## LiGaRh4O8 [F-43m, cubic]
r²SCAN results
mean Bader charge (Li): 0.90 e
mean Bader charge (Ga): 1.91 e
mean Bader charge (Rh): 1.36 e
mean Bader charge (O): -1.03 e

## LaScZn [P4/nmm, tetragonal]
r²SCAN results
mean Bader charge (La): 1.01 e
mean Bader charge (Sc): 1.27 e
mean Bader charge (Zn): -2.28 e

## Sc3CoIn3Sn2 [P-62m, hexagonal]
r²SCAN results
mean Bader charge (Sc): 1.47 e
mean Bader charge (Co): -0.96 e
mean Bader charge (In): -0.21 e
mean Bader charge (Sn): -1.41 e

## Zr6AuSb2 [P-62m]
r²SCAN results
mean Bader charge (Zr): 1.05 e
mean Bader charge (Au): -2.49 e
mean Bader charge (Sb): -1.89 e

## YMg2 [Fd-3m, cubic]
r²SCAN results
mean Bader charge (Y): 1.15 e

## Sr3MnBr8 [C222, orthorhombic]
r2SCAN+U+rVV10 results
mean Bader charge (Sr): 1.59 e
mean Bader charge (Mn): 1.36 e
mean Bader charge (Br): -0.77 e

## HfZrMoPt [P4mm, tetragonal]
r²SCAN results
mean Bader charge (Hf): 1.39 e
mean Bader charge (Zr): 1.38 e
mean Bader charge (Mo): -1.05 e
mean Bader charge (Pt): -1.72 e

## K4PI [Pnma, orthorhombic]
r2SCAN+rVV10 results
mean Bader charge (K): 0.73 e
mean Bader charge (P): -2.06 e
mean Bader charge (I): -0.88 e

## AgHgAt2 [P-1]
r2SCAN+rVV10 results
mean Bader charge (Ag): 0.22 e
mean Bader charge (Hg): 0.22 e
mean Bader charge (At): -0.22 e

## Zr5Co2Au [I4/mcm, tetragonal]
r²SCAN results
mean Bader charge (Zr): 1.21 e
mean Bader charge (Co): -1.89 e
mean Bader charge (Au): -2.25 e

## ThCr2Si2-type PrNi2As2
r²SCAN results
mean Bader charge (Pr): 1.57 e
mean Bader charge (Ni): -0.08 e
mean Bader charge (As): -0.70 e

## CaPt3Sn2 [P6/mmm, hexagonal]
r²SCAN results
mean Bader charge (Ca): 1.48 e
mean Bader charge (Pt): -0.93 e
mean Bader charge (Sn): 0.65 e

## KPu(SO4)2 [P-1, triclinic]
r2SCAN+U results
mean Bader charge (K): 0.90 e
mean Bader charge (Pu): 2.33 e
mean Bader charge (S): 4.08 e
mean Bader charge (O): -1.42 e

## MoNi5Pt6 [Immm]
r²SCAN results
mean Bader charge (Mo): 1.23 e
mean Bader charge (Ni): 0.35 e
mean Bader charge (Pt): -0.50 e

## Mg4In3Sn2 [P-1]
r²SCAN results
mean Bader charge (Mg): 1.43 e
mean Bader charge (In): -0.89 e
mean Bader charge (Sn): -1.52 e

## S4Br2O15 [P1]
r2SCAN+rVV10 results
mean Bader charge (S): 3.90 e
mean Bader charge (Br): 1.32 e
mean Bader charge (O): -1.22 e

## FeSc2PuO8 [Cmmm, orthorhombic]
r2SCAN+U results
mean Bader charge (Fe): 1.97 e
mean Bader charge (Sc): 2.12 e
mean Bader charge (Pu): 2.80 e
mean Bader charge (O): -1.13 e

## C15H13N5O [P-1, triclinic]
r2SCAN+rVV10 results
mean Bader charge (C): 0.27 e
mean Bader charge (O): -1.22 e
mean Bader charge (N): -0.91 e

## Zn2AsPO7 [Cm]
r²SCAN results
mean Bader charge (Zn): 1.45 e
mean Bader charge (As): 2.90 e
mean Bader charge (P): 3.89 e
mean Bader charge (O): -1.39 e

## MgRhTe [F-43m]
r²SCAN results
mean Bader charge (Mg): 1.62 e
mean Bader charge (Rh): -1.16 e
mean Bader charge (Te): -0.46 e

## RbBaFe2Br8 [P-1, triclinic]
r2SCAN+U+rVV10 results
mean Bader charge (Rb): 0.89 e
mean Bader charge (Ba): 1.61 e
mean Bader charge (Fe): 1.31 e
mean Bader charge (Br): -0.64 e

## BaMg3(P2O7)2 [P2_1/c, monoclinic]
r²SCAN results
mean Bader charge (Ba): 1.70 e
mean Bader charge (Mg): 1.79 e
mean Bader charge (P): 3.88 e
mean Bader charge (O): -1.61 e

## C13H16ClN3O2S [P-1, triclinic]
r2SCAN+rVV10 results
mean Bader charge (C): 0.27 e
mean Bader charge (H): 0.21 e
mean Bader charge (O): -1.24 e
mean Bader charge (N): -1.32 e
mean Bader charge (S): -0.14 e
mean Bader charge (Cl): -0.27 e

## Sc4PdPt5 [C2/m, monoclinic]
r²SCAN results
mean Bader charge (Sc): 1.69 e
mean Bader charge (Pd): -0.40 e
mean Bader charge (Pt): -1.27 e

## Sr3ScV2O9 [P-3m1, trigonal]
r2SCAN+U results
mean Bader charge (Sr): 1.63 e
mean Bader charge (Sc): 2.06 e
mean Bader charge (V): 2.31 e
mean Bader charge (O): -1.29 e

## KGeVTe3 [P21/m]
r2SCAN+rVV10 results
mean Bader charge (K): 0.80 e
mean Bader charge (Ge): 0.27 e
mean Bader charge (V): 1.18 e
mean Bader charge (Te): -0.75 e

## AuAsTeO6 [P-31c, trigonal]
r²SCAN results
mean Bader charge (Au): 0.74 e
mean Bader charge (As): 2.80 e
mean Bader charge (Te): 3.34 e
mean Bader charge (O): -1.15 e

## La12Co5S [C2/m, monoclinic]
r2SCAN+rVV10 results
mean Bader charge (La): 0.73 e
mean Bader charge (Co): -1.47 e
mean Bader charge (S): -1.44 e

## LaSnTe3 [C2/m]
r2SCAN+rVV10 results
mean Bader charge (La): 1.71 e
mean Bader charge (Sn): 0.68 e
mean Bader charge (Te): -0.80 e

## C20H13ClN2O3S [P-1, triclinic]
r2SCAN+rVV10 results
mean Bader charge (C): 0.11 e
mean Bader charge (H): 0.08 e
mean Bader charge (O): -0.73 e
mean Bader charge (N): -0.45 e
mean Bader charge (S): 0.18 e
mean Bader charge (Cl): -0.24 e

## Ti4Mo3Ga [Pmmm, orthorhombic]
r²SCAN results
mean Bader charge (Ti): 1.11 e
mean Bader charge (Mo): -1.12 e
mean Bader charge (Ga): -1.09 e

## BaCaIn2Cl6 [R3]
r2SCAN+rVV10 results
mean Bader charge (Ba): 1.61 e
mean Bader charge (Ca): 1.60 e
mean Bader charge (In): 0.78 e
mean Bader charge (Cl): -0.80 e